We ran PET-OMat-S (machine-learned potential) on Nb2CoCu (No. 139) and found that its single-crystal elastic constant C44 is 76.63 GPa and its Poisson's ratio (Hill) is 0.409.
When Mo2Co (No. 140) is calculated with EAM (force field), the single-crystal elastic constant C44 is 131.9 GPa, the Poisson's ratio (Hill) is 0.284, the aggregate compressional wave velocity VP is 6.592 km/s, the transverse wave speed cT in a polycrystalline solid is 3.618 km/s and the Debye temperature from elastic wave velocities is 494.5 K.
When Nb2FePtSn2 (No. 122) is calculated with PET-OMat-S (machine-learned potential), the single-crystal elastic constant C44 is 62.07 GPa, the Poisson's ratio (Hill) is 0.329, the aggregate compressional wave velocity VP is 5.113 km/s, the transverse wave speed cT in a polycrystalline solid is 2.581 km/s and the Debye temperature from elastic wave velocities is 321.5 K.
When Cs3RbK2As2 (No. 156) is calculated with PET-MAD-S 1.6 (machine-learned potential), the single-crystal elastic constant C44 is 6.32 GPa, the Poisson's ratio (Hill) is 0.294, the aggregate compressional wave velocity VP is 2.412 km/s, the transverse wave speed cT in a polycrystalline solid is 1.304 km/s and the Debye temperature from elastic wave velocities is 123.2 K.
We ran rVV10 on InGeTe3 (No. 162) and found that its single-crystal elastic constant C44 is 8.18 GPa and its Poisson's ratio (Hill) is 0.291.
We ran PET-OMAD-S (machine-learned potential) on Pb2CaAsBr2Cl (No. 123) and found that its single-crystal elastic constant C44 is 8.95 GPa, its Poisson's ratio (Hill) is 0.317, its aggregate compressional wave velocity VP is 3.155 km/s, its transverse wave speed cT in a polycrystalline solid is 1.633 km/s and its Debye temperature from elastic wave velocities is 174.1 K.
We ran PBEsol on Fe8Co4PbGe3 (No. 215) and found that its single-crystal elastic constant C44 is 126.0 GPa, its maximum site-projected spin moment is 2.727 μ_B, its Poisson's ratio (Hill) is 0.333, its aggregate compressional wave velocity VP is 5.642 km/s, its transverse wave speed cT in a polycrystalline solid is 2.824 km/s and its Debye temperature from elastic wave velocities is 414.9 K.
We ran EAM (force field) on TaPd (No. 129) (remark: doubtful: it relaxed to a cell whose proportions differ from the given one's by over 8%) and found that its single-crystal elastic constant C44 is 83.32 GPa and its Poisson's ratio (Hill) is 0.376.
When Zn3V2O8 (R-3m) is calculated with HSE06, the single-crystal elastic constant C44 is 51.97 GPa, the Poisson's ratio (Hill) is 0.327, the aggregate compressional wave velocity VP is 6.379 km/s, the transverse wave speed cT in a polycrystalline solid is 3.235 km/s and the Debye temperature from elastic wave velocities is 483.2 K.
When HfZr2Pd (No. 123) is calculated with SevenNet-0 (machine-learned potential), the single-crystal elastic constant C44 is 21.77 GPa, the Poisson's ratio (Hill) is 0.425, the aggregate compressional wave velocity VP is 4.085 km/s, the transverse wave speed cT in a polycrystalline solid is 1.473 km/s and the Debye temperature from elastic wave velocities is 180.7 K.
We ran PET-OMat-S (machine-learned potential) on Ni2InSn2 (No. 156) and found that its single-crystal elastic constant C44 is 24.26 GPa, its Poisson's ratio (Hill) is 0.385, its aggregate compressional wave velocity VP is 3.760 km/s, its transverse wave speed cT in a polycrystalline solid is 1.625 km/s and its Debye temperature from elastic wave velocities is 206.0 K.
We ran PET-OMat-S (machine-learned potential) on ZrVCu2Sn4 (No. 99) (lattice fixed to that of ZrVCu2Ge4) and found that its single-crystal elastic constant C44 is 96.99 GPa, its Poisson's ratio (Hill) is 0.374, its aggregate compressional wave velocity VP is 5.829 km/s, its transverse wave speed cT in a polycrystalline solid is 2.612 km/s and its Debye temperature from elastic wave velocities is 352.3 K.